First-principles data

Within r2SCAN meta-GGA, RbNaCuF₆ (Ima2) is found to have a mean Bader basin volume (Rb) of 26.0 Å³, a mean Bader basin volume (Na) of 8.3 Å³, a mean Bader basin volume (Cu) of 6.5 Å³ and a mean Bader basin volume (F) of 15.3 Å³.
Within r2SCAN+rVV10, InThMo₂N₅ (R3) is found to have a density of 8.53 g/cm³, an energy above competing phases of 119 meV/atom, a cohesive energy of 5.80 eV/atom and a states at Fermi level of 0.16 per eV per atom.
La₂CoInO₆ (P2₁/c) (300 K) was studied in r2SCAN+U, where its cubic forces at classical thermal displacements percent of harmonic equals 15, its four phonon percent of heat carrying phonons scattering equals 6 and its tunnelling percent of conductivity equals 10.
La₅Fe₂Bi (Fmmm) was studied in r2SCAN meta-GGA, where its electrons per atom (filled shells, Bi 6s) equals 1.6, its band centre from the Fermi level (filled shells, Bi 6s) equals -10.97 eV, its electrons per atom (filled shells, Bi 6p) equals 3.7 and its band centre from the Fermi level (filled shells, Bi 6p) equals -2.59 eV.
CuIn5S8 (P-42m) was studied in r2SCAN meta-GGA, where its shear modulus equals 19 GPa and its Young's modulus equals 48 GPa.
Y₂ScInN₄ (Cmmm) (-2% strain applied along the [010] axis) was studied in r2SCAN meta-GGA, where its lowest optical phonon at the zone centre (negative if imaginary) equals 92.18 cm⁻¹.
Ge3Al5 (Cmmm) was studied in r2SCAN meta-GGA (remark: doubtful), where its density of states within about 0.2 eV of the Fermi level equals 0.369 states/eV per atom.
Within r2SCAN meta-GGA, Y₄FeGa₆Ge₆ (Im3̄m) is found to have an electrons per atom (filled shells, Ga 4p) of 1.9, a band centre from the Fermi level (filled shells, Ga 4p) of -4.16 eV, an electrons per atom (filled shells, Ge 4s) of 1.4, a band centre from the Fermi level (filled shells, Ge 4s) of -8.69 eV, an electrons per atom (filled shells, Ge 4p) of 2.7 and a band centre from the Fermi level (filled shells, Ge 4p) of -3.46 eV.